Simulation summary

[r²SCAN] Zr5Pt1.5Sb1.5 [P63/mcm], disordered solid solution: ΔE_f = -0.8 eV per atom
[r²SCAN] SrMgSnP2O8 [P-1]: Frohlich constant for electrons = 7.47, Frohlich coupling strength for holes = 9.93, effective longitudinal optical phonon frequency = 47 meV